crystal	space group	theory	result
Hg2Mo3Te3	P-6m2	r2SCAN+rVV10	cell volume V (16 atoms) 443.2 Å³
Ni2ZrAl	Fm-3m	vdW-DF-cx	unit cell volume (16 atoms) 223.8 Å³
HfRuTi2O8	C2/m	MACE-MPA-0 (machine-learned potential)	unit cell volume (24 atoms) 271.4 Å³
Hf2Te	P6_3/mmc	r2SCAN	unit cell volume 141.0 Å³; number of atoms in the cell 6
La2MnAs2S	Pmmn	r2SCAN	volume of the unit cell 311.6 Å³; number of formula units Z 2
SrHfO3	Pnma	MACE-MPA-0+D3(BJ) (machine-learned potential)	unit cell volume 273.1 Å³; number of formula units Z 4
Ba2DyPaS6	P2_1/c	r2SCAN+rVV10	cell volume (Z = 2) 549.8 Å³; volume per atom 27.49 Å³
RbCuTiSe2S	Cmcm	r2SCAN	cell volume V (Z = 4) 546.7 Å³; volume per atom 22.78 Å³
CuPt-ordered GaAs0.5P0.5	-	r2SCAN+rVV10	unit cell volume (hexagonal axes) 255.1 Å³; number of atoms in the cell 12; volume per atom 21.26 Å³
ZnCdSi2As4	I-4	LDA	unit cell volume 350.1 Å³; number of atoms in the cell 16
ScTi2Al5	I4/mmm	r2SCAN	unit cell volume (Z = 2) 266.2 Å³
cubic HfMo2O8	P2_13	r2SCAN	unit-cell volume (Z = 4) 767.8 Å³
TlGaTe2	I4/mcm	PET-OMat-S (machine-learned potential)	unit cell volume (Z = 4) 519.8 Å³
SnOS	P4/nmm	optB88-vdW	cell volume V 97.89 Å³; number of formula units Z 2; volume per atom 16.31 Å³
HfVCN	P-6m2	PET-MAD-S 1.6 (machine-learned potential)	volume of the conventional unit cell 82.45 Å³; number of atoms in the cell 8; volume per atom 10.31 Å³
Cs2SnClBr5	I4mm	PET-MAD-S 1.6 (machine-learned potential)	cell volume (Z = 2) 644.7 Å³